Calculated properties

crystal & space group & theory & cell volume per atom [Å^3/atom] \\
\hline
Ba2HgSe2 & P4/nmm & HSEsol & 33.2 \\
Rb6AsI3 & R-3c & r²SCAN+rVV10 & 47.2 \\